At the PET-OMat-S (machine-learned potential) level, AcRuCoO6 [P-31m] shows a volume of the conventional unit cell of 243.3 Å³, a number of atoms in the cell of 18 and a volume per atom of 13.52 Å³.